According to r²SCAN, the (10-14) surface of Ba3Mn2As2Te2 (R-3m) (remark: may be polar) has a surface energy σ of 0.5 J/m².

According to r²SCAN, the tetragonal Nb3Si(100) surface has a surface energy σ of 2.6 J/m².